Simulation summary

formula; symmetry; functional; dip position in the reflection spectrum [nm]; reflectivity at the bottom of the spectral dip [%]
CoNiSc2; Fm-3m; r2SCAN; 420; 39
InPd2Sc3; P4/mmm; r2SCAN; 440; 31
AgCo4Ti5; P4/mmm; r2SCAN; 600; 46
Eu2O2Te; I4/mmm; r2SCAN; 610; 5
NSc2Te; R-3m; r2SCAN; 730; 29
MgNiSi; Pnma; r2SCAN; 400; 38
LaPd2Sb2Sr; P-3m1; r2SCAN+rVV10; 470; 32
Al5SbSr5; P-6m2; r2SCAN; 540; 46
CaGa6Y2; P6/mmm; r2SCAN; 440; 38
Ba2PdPt; P21/m; r2SCAN; 440; 40
La2CuAg; Pmn21; r2SCAN; 400; 38
AgPd4Sc3; R-3m; r2SCAN; 460; 31